Computed values

Ni<sub>3</sub>TeO<sub>6</sub> (nickel orthotellurate) [R3, rhombohedral] was studied in r2SCAN+U, where its elastic stiffness constant C<sub>11</sub> equals 312 GPa, its elastic stiffness constant C<sub>12</sub> equals 138 GPa, its elastic stiffness constant C<sub>13</sub> equals 117 GPa, its elastic stiffness constant C<sub>33</sub> equals 275 GPa, its elastic stiffness constant C<sub>44</sub> equals 85.3 GPa and its elastic stiffness constant C<sub>14</sub> equals 3.9 GPa.